First-principles data

| compound | space group | method | ρλ along the worst axis [×10⁻¹⁶ Ω m²] |
|---|---|---|---|
| magnesium rhodium gold boride Mg2Rh5AuB2 | P4/mbm, #127 | r²SCAN | 40.5 |
| intermetallic Ca3In3SnBi2 | P-62m, #189 | r2SCAN+rVV10 | 35.7 |
| Th2ZrB6C3 | P6/mmm | r²SCAN | 24.2 |
| intermetallic BaRuZn2In | P4/mmm, #123 | r²SCAN | 26.8 |